formula	symmetry	theory	unit-cell volume (Z = 1) [Å³]
CaCu2Te2	P-3m1	PBEsol	115.1